With r2SCAN+U, we obtain for Sr2CrMoO6 (space group P21/c, no. 14) an effective mass of holes along c* of 1.7 m₀, a mh* (∥ b) of 5.3 m₀ and a m*h,a of 7.6 m₀.
With r2SCAN+rVV10, we obtain for Sb3O4F (space group Cc) a hole effective mass along [001] of 2.9 m₀ and a mh* (∥ b) of 5.4 m₀.
With r2SCAN+rVV10, we obtain for NaPb2LaSe4 (space group P2/m) a hole band mass in a direction inclined at 4° to [001] of 0.42 m₀, a valence-band hole effective mass at an angle of 4° to the reciprocal axis a* of 0.60 m₀ and a mh* (∥ b) of 1.7 m₀.
Calculations on Rb2KVI6 (space group R-3, no. 148) with r2SCAN+U+rVV10 yield a hole effective mass mh* in the (001) plane of 5.6 m₀ and a hole effective mass along [001] of 1.3 m₀.
Calculations on RbCuMnTe2 (space group I-4m2, no. 119) with r2SCAN+rVV10 yield a hole effective mass mh* in the (001) plane of 0.47 m₀.
With r2SCAN+rVV10, we obtain for RbMg4Bi2As (space group P4/mmm, no. 123) a hole effective mass mh* in the (001) plane of 0.28 m₀ and a hole effective mass along [001] of 3.0 m₀.
Calculations on CsLiUP2S8 (space group R-3c, no. 167) with r2SCAN+rVV10 yield a hole effective mass along [001] of 38 m₀.
With r²SCAN, we obtain for Cs2HgOsF6 (space group C2/m, no. 12) a mh* (∥ b) of 20 m₀.
With r²SCAN, we obtain for CsCu(SO4)2 (space group C2/m) a mh* (∥ b) of 1.7 m₀ and an effective hole mass along a direction 3° from the a axis of 6.8 m₀.
Calculations on BiGaTe (space group Cm) with r2SCAN+rVV10 yield a hole mass mh at 18 degrees from [10−1] of 0.18 m₀, a mh* (∥ b) of 0.42 m₀ and a hole mass mh at 14 degrees from [101] of 0.69 m₀.
Calculations on KScS2 (space group P63/mmc, no. 194) with r²SCAN yield a hole effective mass mh* in the (001) plane of 0.56 m₀.
With r²SCAN, we obtain for Rb4BiPu3O12 (space group I4/mmm) a hole effective mass mh* in the (001) plane of 9.8 m₀ and a hole effective mass along [001] of 1.8 m₀.
With r²SCAN, we obtain for SrAgP2O7 (space group P21/c, no. 14) a mh* (∥ b) of 16 m₀ and a m*h,a of 26 m₀.
With r²SCAN, we obtain for Li4Np3S8 (space group R-3m) a hole effective mass mh* in the (001) plane of 8.7 m₀ and a hole effective mass along [001] of 29 m₀.
With r²SCAN, we obtain for Ba2CaF8 (space group Cm, no. 8) a mh* (∥ b) of 2.6 m₀, an effective hole mass along a direction tilted 8° from the normal to the a–b plane of 8.5 m₀ and an effective hole mass along a direction 8° from the a axis of 16 m₀.
Calculations on Ba3MnSb2O9 (space group C2/c) with r2SCAN+U yield a m*h,a of 0.63 m₀.
With r²SCAN, we obtain for BaCdBe2Cl8 (space group R-3) a hole effective mass mh* in the (001) plane of 7.3 m₀ and a hole effective mass along [001] of 5.8 m₀.
With r2SCAN+rVV10, we obtain for C8H10CdCl2N4 (space group Pc, no. 7) a valence-band hole effective mass at an angle of 19° to the reciprocal axis a* of 2.0 m₀, a mh* (∥ b) of 8.9 m₀ and a hole band mass in a direction inclined at 19° to [001] of 40 m₀.
With r2SCAN+U+rVV10, we obtain for MnNpI6 (space group P-31m, no. 162) a hole effective mass mh* in the (001) plane of 12 m₀ and a hole effective mass along [001] of 2.8 m₀.
With r²SCAN, we obtain for SrCu2GeSe4 (space group Ama2) a m*h,a of 0.44 m₀, a hole effective mass along [001] of 3.0 m₀ and a mh* (∥ b) of 3.9 m₀.
Calculations on Li2UPuN4 (space group I-4m2, no. 119) with r²SCAN yield a hole effective mass mh* in the (001) plane of 1.4 m₀ and a hole effective mass along [001] of 38 m₀.
Calculations on NaPdUS3 (space group Cmcm, no. 63) with r²SCAN yield a m*h,a of 1.9 m₀, a hole effective mass along [001] of 2.3 m₀ and a mh* (∥ b) of 39 m₀.
Calculations on Rb2KInCl4 (space group P2/m) with r2SCAN+rVV10 yield a hole band mass in a direction inclined at 3° to [001] of 3.5 m₀, a mh* (∥ b) of 3.8 m₀ and a valence-band hole effective mass at an angle of 3° to the reciprocal axis a* of 7.4 m₀.
Calculations on MgVSi2O6 (space group C2/c) with r2SCAN+U yield an effective hole mass along a direction 6° from the a axis of 37 m₀.